Calculations on tetragonal TiAl3(101) on top of cubic BaS(100) with r2SCAN+rVV10 yield a shortest distance across of 2.37 Å and an interface dipole of 1.91 eV. With r2SCAN+U, we obtain for trigonal BaLa5Cr5TiO18 [P3] a volume of 11.9 Å³ per atom. Calculations on a substitutional lithium impurity at the mercury site (LiHg) in monoclinic Cu2HgSiTe3Se [Cm] (in the growth environment that most promotes this defect) with r2SCAN+rVV10 with HSE06 band edges yield a formation energy with Fermi level at valence band top (charge 0) of 0.55 eV and a formation energy with Fermi level at valence band top (charge -1) of 0.57 eV. With r2SCAN+rVV10, we obtain for monoclinic CuPuCl4 [C2/c] an energy above hull of 117 meV/atom, a cohesive energy of 3.95 eV/atom, a density of 4.61 g/cm³ and a formation energy with spin-orbit coupling of -1.749 eV/atom. Calculations on tetragonal Sc2Rh5InGe2 [P4/mbm] with r2SCAN yield an interband ε2 (0.5 eV) of 61, an interband ε2 (0.75 eV) of 46, an interband ε2 (1 eV) of 30, an interband ε2 (1.25 eV) of 28, an interband ε2 (1.5 eV) of 22 and an interband ε2 (2 eV) of 20. With r2SCAN, we obtain for monoclinic KCoRhSe3 [P21/m] an energy above hull of 2 meV/atom, a cohesive energy of 3.80 eV/atom and a density of 5.26 g/cm³. Calculations on tetragonal Zn2CoO4 [P4122] with r2SCAN+U yield an energy above hull of 79 meV/atom and a density of 5.97 g/cm³. Calculations on KSrSnCl5 [C2/c] with r2SCAN+rVV10 yield a volume of 32.6 Å³ per atom. With HSE06, we obtain for cubic PbTiS3 [Pm-3m] (remark: doubtful) a calculated band gap of 0.25 eV. Calculations on ErCu2Si2 [I4/mmm] with r2SCAN yield an absorption of a small sphere in water (400 to 700 nm) of 15 μm²/μm³ and an absorption of a small sphere in water (700 to 1350 nm) of 6.4 μm²/μm³. With HISS, we obtain for the rhombohedral Ti2In2N (10-11) surface [R-3m] (10.8 Å slab) (remark: doubtful: it includes the strain energy of another functional's geometry) a surface energy of 1.69 J/m². Calculations on an oxygen–zinc divacancy (VO–VZn) in wurtzite zinc(II) oxide [P63mc] with HSE06 (remark: shallow levels aren't counted) yield a highest stable charge of 2 e and a lowest stable charge of 0 e. Calculations on hexagonal GdNiSn [P63/mmc] with r2SCAN yield a magnetic moment of 2.37 μB per atom. With r2SCAN+rVV10, we obtain for monoclinic Na2AgGdBr6 [C2] a field gradient Vzz (Ag) of 2.42 ×10²¹ V/m², a field gradient's asymmetry (Ag) of 0.26, a field gradient Vzz (Gd) of -0.72 ×10²¹ V/m², a field gradient's asymmetry (Gd) of 0.34, a quadrupole coupling size (Gd) of 22.1 MHz and a highest NQR line (Gd) of 11.3 MHz. With r2SCAN+U, we obtain for monoclinic Sr4V4O11 [Pm] a largest atomic moment of 1.34 μB, a magnetisation of 0.30 T and a lead of parallel spins over the best other order of 1 meV per magnetic atom. With HSE06+BSE, we obtain for KAsF6 [R-3] a binding energy of the lowest direct exciton of 3.621 eV, an energy of the lowest bright exciton of 5.753 eV and a refractive index at 589 nm with excitons of 1.477. With r2SCAN, we obtain for monoclinic SrCa5Ag6 [P2/m] a colour CIELAB (L*) of 83, a colour CIELAB (a*) of -4, a colour CIELAB (b*) of 10 and a colour CIELAB (C*) of 11. With r2SCAN, we obtain for tetragonal Ni2IrGa3 [P4/mmm] a states at the Fermi level per eV per atom of its element (Ni 3d) of 0.49, a states at the Fermi level per eV per atom of its element (Ir 5d) of 0.28, a states at the Fermi level per eV per atom of its element (Ga 4s) of 0.039 and a states at the Fermi level per eV per atom of its element (Ga 4p) of 0.18. Calculations on tetragonal Mg2Pt4AlSi3 [P-4m2] with r2SCAN yield a colour CIELAB (L*) of 78, a colour CIELAB (a*) of -2, a colour CIELAB (b*) of 3 and a colour CIELAB (C*) of 4. With r2SCAN, we obtain for rhombohedral Na2Pd3In [R-3m] a permittivity at 633 nm (ε1) of -6.9 and a permittivity at 633 nm (ε2) of 15. Calculations on K3La3CeS8 [R-3m] with r2SCAN+rVV10 shifted to the HSE06 gap yield a refractive index at 589 nm (across c) of 2.32 and a refractive index at 589 nm (along c) of 2.08. Calculations on a substitutional rhodium impurity at the tantalum site (RhTa) in orthorhombic Ba3TaAs3O [Pnma] with the study of a defect (r2SCAN+rVV10, against HSE06's band edges) yield a defect's formation energy in mid-gap, under the growth that favours it of 2.77 eV and a defect's formation energy in mid-gap on its cheapest site, under the growth that favours it of 2.77 eV. Calculations on a vanadium antisite on the zinc site in orthorhombic zinc metavanadate (ZnV2O6) [Pbcn] with r2SCAN with HSE06 band edges (remark: further charges may be stable) yield an emission width at 300 K (hole capture at charge +2) of 0.59 eV. Calculations on orthorhombic Fr2LiAsO4 [Cmc21] with r2SCAN yield an energy above hull of 0.0 meV/atom, a density of 6.19 g/cm³ and a formation energy with spin-orbit coupling of -1.894 eV/atom.